Calculated properties

Within DFT (r2SCAN), orthorhombic Cu(O2)F (Pmn2_1) is found to have an average partial charge on copper by Bader partitioning of 1.32 e, an average partial charge on oxygen by Bader partitioning of -0.30 e and an average partial charge on fluorine by Bader partitioning of -0.72 e.

tetragonal Mg2ZrAu4Ge (P4/mmm) was studied in SevenNet-0 (machine-learned potential), where its C44 equals 21.56 GPa, its Poisson's ratio from the Hill-averaged bulk and shear moduli equals 0.425, its aggregate compressional wave velocity V_P equals 3.459 km s⁻¹, its transverse wave speed c_T in a polycrystalline solid equals 1.248 km s⁻¹ and its Debye temperature derived from elastic moduli equals 158.9 K.

zincblende CdSe was studied in perturbation theory (r²SCAN), where its high-frequency dielectric constant used as input to AMSET equals 6.5.

F-43m InAs(110)/P2_1 Te2O5(001) was studied in r²SCAN+rVV10, where its work of separation W_sep equals 0.87 J/m2, its minimum interfacial distance equals 1.90 angstrom and its interfacial dipole shift equals -0.61 eV.

monoclinic Ca2SiF8 (C2/m) was studied in DFT (r2SCAN), where its splitting of the top two valence bands equals 0.01 eV.

tetragonal IrCuZnSn (I-4m2) was studied in hybrid DFT (HSE06) (remark: without LO-TO splitting), where its highest-frequency Γ mode without LO–TO splitting equals 196 cm⁻¹.

Within PBEsol+DMFT at 600 K with a fixed double counting, rhombohedral Mn5Al8 is found to have a magnetic-ion contribution to the states at the poorer edge of the DMFT gap (0 if there is no gap or a wide band sets it) of 0.00 % and a mean persistent Mn moment (DMFT) of 1.75 μB.

Within r²SCAN+rVV10, SmBi3S6 (P21/m) is found to have a V/N of 25.4 Å^3/atom.